[r²SCAN+rVV10] Sb₅Se (space group Imm2): width of hyperbolic range = 0.00 eV, mean interband ε2 from 800 to 2500 nm = 71
[r2SCAN meta-GGA] Mg₂Pt₃Sn₂ (space group R3m): width of hyperbolic range = 0.00 eV, mean interband ε2 from 800 to 2500 nm = 35
[r2SCAN meta-GGA] Sr₃Mg₃Al₈ (space group Immm): width of hyperbolic range = 0.00 eV, mean interband ε2 from 800 to 2500 nm = 31
[r2SCAN meta-GGA] SrMg4Ga (space group Cmcm): width of hyperbolic range = 0.00 eV, mean interband ε2 from 800 to 2500 nm = 37
[r2SCAN meta-GGA] Sc₂MgAg₂Au₂In (space group P4̄m2): width of hyperbolic range = 0.00 eV, mean interband ε2 from 800 to 2500 nm = 34
[r2SCAN meta-GGA] Pt3Ga2Ge (space group P21/m): width of hyperbolic range = 0.00 eV, mean interband ε2 from 800 to 2500 nm = 31
[r2SCAN meta-GGA] Sc₂IrCu (space group P4/mmm): width of hyperbolic range = 0.00 eV, mean interband ε2 from 800 to 2500 nm = 24
[r2SCAN meta-GGA] AgAu2Sn8 (space group C2/m): width of hyperbolic range = 0.00 eV, mean interband ε2 from 800 to 2500 nm = 82
[r2SCAN meta-GGA] Sr₂PdAuGa₄ (space group Amm2): width of hyperbolic range = 0.00 eV, mean interband ε2 from 800 to 2500 nm = 34
[r2SCAN meta-GGA] La₂ScPt₃Ga₄ (space group P4̄m2): width of hyperbolic range = 0.00 eV, mean interband ε2 from 800 to 2500 nm = 36
[r2SCAN meta-GGA] Ag₅Zn₆Al (space group C2/m): width of hyperbolic range = 0.00 eV, mean interband ε2 from 800 to 2500 nm = 39
[r2SCAN meta-GGA] LaPt2Ga (space group Pnma): width of hyperbolic range = 0.00 eV, mean interband ε2 from 800 to 2500 nm = 33
[r2SCAN meta-GGA] Ca₂Au₂In (space group Immm): width of hyperbolic range = 0.00 eV, mean interband ε2 from 800 to 2500 nm = 48
[r²SCAN+rVV10] Ba₅AcS₆ (space group C2/m): width of hyperbolic range = 0.00 eV, mean interband ε2 from 800 to 2500 nm = 0.13
[r2SCAN meta-GGA] RhPd₂Pt₆ (space group C2/m): width of hyperbolic range = 0.00 eV, mean interband ε2 from 800 to 2500 nm = 53
[r2SCAN meta-GGA] Ca₂Ag₅Zn₂Al (space group P4/mbm): width of hyperbolic range = 0.00 eV, mean interband ε2 from 800 to 2500 nm = 46
[r2SCAN meta-GGA] Sr₂Pt₄BiAs₃ (space group P4̄m2): width of hyperbolic range = 0.00 eV, mean interband ε2 from 800 to 2500 nm = 31
[r2SCAN meta-GGA] MnAuAl₂ (space group P4/mmm): width of hyperbolic range = 0.00 eV, mean interband ε2 from 800 to 2500 nm = 47
[r2SCAN meta-GGA] La₂Cu₃Ga (space group Pmm2): width of hyperbolic range = 0.00 eV, mean interband ε2 from 800 to 2500 nm = 49
[r2SCAN meta-GGA] Y₂Mg₃Ag₂ (space group C2/m): width of hyperbolic range = 0.00 eV, mean interband ε2 from 800 to 2500 nm = 40
[r2SCAN meta-GGA] Mg5TiZn6 (space group Cmmm): width of hyperbolic range = 0.00 eV, mean interband ε2 from 800 to 2500 nm = 58
[r2SCAN meta-GGA] Mg₂ZnIn (space group P4/mmm): width of hyperbolic range = 0.00 eV, mean interband ε2 from 800 to 2500 nm = 19
[r2SCAN meta-GGA] Th₂MgRuTl (space group P2₁/m): width of hyperbolic range = 0.00 eV, mean interband ε2 from 800 to 2500 nm = 46
[r2SCAN meta-GGA] Ca2Ni4AlGe3 (space group P-4m2): width of hyperbolic range = 0.00 eV, mean interband ε2 from 800 to 2500 nm = 36
[r2SCAN meta-GGA] Pt9AuSn2 (space group P4/mmm): width of hyperbolic range = 0.00 eV, mean interband ε2 from 800 to 2500 nm = 38
[r2SCAN meta-GGA] Mg₂Ag₈Sn (space group C2/m): width of hyperbolic range = 0.00 eV, mean interband ε2 from 800 to 2500 nm = 44
[r2SCAN meta-GGA] YAg₄Al₂ (space group I4/mmm): width of hyperbolic range = 0.00 eV, mean interband ε2 from 800 to 2500 nm = 35
[r2SCAN meta-GGA] Y₄Ag₃Au₂ (space group P3̄m1): width of hyperbolic range = 0.00 eV, mean interband ε2 from 800 to 2500 nm = 42
[r2SCAN meta-GGA] Ca₂ZnGa (space group P4/mmm): width of hyperbolic range = 0.00 eV, mean interband ε2 from 800 to 2500 nm = 27
[r2SCAN meta-GGA] Ta₂NbMo₃ (space group P4/mmm): width of hyperbolic range = 0.00 eV, mean interband ε2 from 800 to 2500 nm = 31
[r2SCAN meta-GGA] Ca₂RuPt₃Ge₄ (space group P4̄m2): width of hyperbolic range = 0.00 eV, mean interband ε2 from 800 to 2500 nm = 35
[r2SCAN meta-GGA] Y8RhGa2 (space group C2/m): width of hyperbolic range = 0.00 eV, mean interband ε2 from 800 to 2500 nm = 36